First-principles data

SrLa3Rh [P6_3/mmc, No. 194] by DFT (r2SCAN) → electric field gradient V_zz at Sr 0.34 ×10²¹ V/m², electric field gradient asymmetry η at the strontium nucleus 0.00, size of the Sr NMR quadrupolar coupling C_Q 2.50 MHz, Sr NQR frequency ν_NQR (highest line) 0.417 MHz, electric field gradient V_zz at La -6.83 ×10²¹ V/m², electric field gradient asymmetry η at the lanthanum nucleus 0.05
Ca2InSn5 [Pbam, No. 55] by DFT (r2SCAN) → electric field gradient V_zz at Ca 0.14 ×10²¹ V/m², electric field gradient asymmetry η at the calcium nucleus 0.75, size of the Ca NMR quadrupolar coupling C_Q 0.135 MHz, Ca NQR frequency ν_NQR (highest line) 0.027 MHz, electric field gradient V_zz at In 4.56 ×10²¹ V/m², electric field gradient asymmetry η at the indium nucleus 0.01
double perovskite Nd2NiMnO6 by r2SCAN+U → electric field gradient V_zz at Ni -0.39 ×10²¹ V/m², electric field gradient asymmetry η at the nickel nucleus 0.89, size of the Ni NMR quadrupolar coupling C_Q 1.53 MHz, Ni NQR frequency ν_NQR (highest line) 0.858 MHz, electric field gradient V_zz at Mn 0.43 ×10²¹ V/m², electric field gradient asymmetry η at the manganese nucleus 0.67
C3H8MgN2O6 [P2_12_12_1, No. 19] by r2SCAN+rVV10 → electric field gradient V_zz at Mg 0.45 ×10²¹ V/m², electric field gradient asymmetry η at the magnesium nucleus 0.15, size of the Mg NMR quadrupolar coupling C_Q 2.16 MHz, Mg NQR frequency ν_NQR (highest line) 0.645 MHz
PbCdO3 [Pnma] by DFT (r2SCAN) → electric field gradient V_zz at Pb 11.2 ×10²¹ V/m², electric field gradient asymmetry η at the lead nucleus 0.19, electric field gradient V_zz at Cd -9.14 ×10²¹ V/m², electric field gradient asymmetry η at the cadmium nucleus 0.10
Ru2SeS3 [P2_1, No. 4] by DFT (r2SCAN) → electric field gradient V_zz at Se 34.4 ×10²¹ V/m², electric field gradient asymmetry η at the selenium nucleus 0.01
Sc2Ru3Al [Cmmm, No. 65] by DFT (r2SCAN) → electric field gradient V_zz at Sc -0.51 ×10²¹ V/m², electric field gradient asymmetry η at the scandium nucleus 0.30, size of the Sc NMR quadrupolar coupling C_Q 2.72 MHz, Sc NQR frequency ν_NQR (highest line) 0.579 MHz, electric field gradient V_zz at Al 0.64 ×10²¹ V/m², electric field gradient asymmetry η at the aluminum nucleus 0.17
Ca3In2P4 [C2/c] by DFT (r2SCAN) → electric field gradient V_zz at In 1.57 ×10²¹ V/m², electric field gradient asymmetry η at the indium nucleus 0.30, size of the In NMR quadrupolar coupling C_Q 29.3 MHz, In NQR frequency ν_NQR (highest line) 4.84 MHz
CaPdCuGe2 [I-4m2, No. 119] by DFT (r2SCAN) → electric field gradient V_zz at Ge 5.41 ×10²¹ V/m², electric field gradient asymmetry η at the germanium nucleus 0.05, size of the Ge NMR quadrupolar coupling C_Q 25.7 MHz, Ge NQR frequency ν_NQR (highest line) 4.28 MHz
Tl2CdSiS4 [I-42m] by r2SCAN+rVV10 → electric field gradient V_zz at S 8.49 ×10²¹ V/m², electric field gradient asymmetry η at the sulfur nucleus 0.57, size of the S NMR quadrupolar coupling C_Q 14.3 MHz, S NQR frequency ν_NQR (highest line) 7.50 MHz
Cs2NaLuBi2 [Ibam, No. 72] by r2SCAN+rVV10 → electric field gradient V_zz at Bi 20.5 ×10²¹ V/m², electric field gradient asymmetry η at the bismuth nucleus 0.11, size of the Bi NMR quadrupolar coupling C_Q 210 MHz, Bi NQR frequency ν_NQR (highest line) 34.9 MHz
Ta3IrN [Cmcm, No. 63] by DFT (r2SCAN) → electric field gradient V_zz at N 0.64 ×10²¹ V/m², electric field gradient asymmetry η at the nitrogen nucleus 0.34, size of the N NMR quadrupolar coupling C_Q 0.318 MHz, N NQR frequency ν_NQR (highest line) 0.265 MHz